formula; symmetry; case; theory; remark; result
V16Cd8C11; R-3m; (0001)-oriented surface; PET-MAD; -; machine learning force field (MLFF) energy of nondissociative H2O adsorption at MLFF-relaxed geometries -0.35 eV
HfFe3Co8Ga4; R-3m; -; r2SCAN with spin–orbit coupling; -; m_L(Hf) with spins along the a direction -0.006 μB
T2-V5SiB2; -; -; r2SCAN meta-GGA; -; "vanadium 3d density of states at the Fermi energy per eV per vanadium atom 0.60; silicon 3p density of states at the Fermi energy per eV per silicon atom 0.035; boron 2p density of states at the Fermi energy per eV per boron atom 0.055"
AgRhF5; C2/c; -; r2SCAN meta-GGA; "has imaginary modes; without LO-TO splitting"; highest-frequency Γ mode without LO–TO splitting 598 1/cm
Na4OBr2; I4/mmm; -; r2SCAN meta-GGA; -; VB1–VB2 splitting 0.00 eV
Ga4C3; R-3m; -1.6% biaxial strain parallel to (0001); mBJ; -; theoretical smallest valence-to-conduction band gap at the same k-point 1.834 eV
Rh2GaAl8; C2/m; -; r2SCAN meta-GGA; -; avg. Bader charge (Ga) -1.43 e
AlNbO4 (20-1) [C2/m] covered by HfS2 (0001) [P-3m1], coincidence cell 3; -; -; r2SCAN+rVV10; -; "separation work 0.180 J m-2; d_min (film–substrate) 2.82 Å; interfacial dipole shift -0.227 eV"
CaLa2Te4; P2/m; at T = 600 K; r2SCAN+rVV10; -; "frequency at which the normalised accumulated lattice thermal conductivity for 100 nm crystallites reaches 50% 42 1/cm; frequency at which the normalised accumulated lattice thermal conductivity for 100 nm crystallites reaches 90% 101 1/cm"
PtPdSe4; P2_1/c; -; r2SCAN+rVV10; -; V/N 22.5 Å³ per atom
Sc2Mg3Zn3; R3m; -; r2SCAN meta-GGA; -; "nearest-neighbour bond length d(Mg–Zn) 2.75 Å; nearest-neighbour bond length d(Sc–Zn) 2.75 Å; d_NN(Mg–Mg) 2.91 Å"
Li2CrTc3O8; R3m; -; r2SCAN+U; -; "nearest-neighbour bond length d(Li–O) 1.85 Å; nearest-neighbour bond length d(Cr–O) 1.98 Å; nearest-neighbour bond length d(Tc–O) 2.00 Å"
Sr3B2N4; Pm-3m; -; r2SCAN shifted to the HSE06 gap; -; "lowest photon energy with direct absorption coefficient α_dir ≥ 10 μm⁻¹ 4.66 eV; optical absorption coefficient for vertical transitions at a wavelength of 589 nm 0.00 per μm; ideal solar cell efficiency for a 0.5 μm thick absorber with direct absorption only 0.0 %"
La3Y13O24; P1; -; r2SCAN meta-GGA; -; "band center of the strongest IR absorption 274 1/cm; intensity of the strongest infrared line 2856 km/mol; total IR intensity 34330 km/mol; highest LO frequency of the IR-active modes 605 1/cm"
C14H13N3O7; P-1; -; r2SCAN+rVV10; -; "density-of-states mass of conduction electrons 13 m0; effective DOS N_c (T = 300 K) 1.2e+21 cm⁻³; energy distance from the lowest conduction band to the next 0.01 eV; hole effective mass m_h* 8.1 m0; effective hole mass for density of states calculations 7.9 m0; effective density of states at the valence band edge at 300 K 5.5e+20 cm⁻³"
ordered Sr0.75Ca0.25Si2; R32; -; r2SCAN meta-GGA; -; "elastic shear modulus 33 GPa; E 84 GPa"